Computed values

Formula, Space group, Method, Result
GeCl2, P-3m1, rVV10, volume of the conventional unit cell 77.67 Å³; number of atoms in the cell 3; volume per atom 25.89 Å³
monoclinic ScAl3O6, "Cc, monoclinic", r2SCAN meta-GGA, unit cell volume (Z = 4) 400.0 Å³; volume per atom 10.00 Å³
tetragonal CuHg2GaSe4, "I-4, tetragonal", DFT (PBEsol), unit cell volume (Z = 2) 397.8 Å³
cubic Au2S (digold sulfide), "Pn-3m, cubic", rMS-RPBEl, unit cell volume 148.1 Å³; number of atoms in the cell 6
orthorhombic La3Y3Zn3Mg2Al, "Imm2, orthorhombic", r2SCAN meta-GGA, unit cell volume (Z = 2) 633.2 Å³
CSi2, P3m1, GFN1-xTB (tight binding), conventional cell volume (6 atoms) 85.98 Å³; volume per atom 14.33 Å³
orthorhombic Li2Si6O13, "Ccc2, orthorhombic", r2SCAN+rVV10, conventional cell volume 1050 Å³; number of formula units Z 4
stillwellite-type lead borophosphate, -, MACE-MPA-0 (machine-learned potential), cell volume V 297.3 Å³; number of formula units Z 3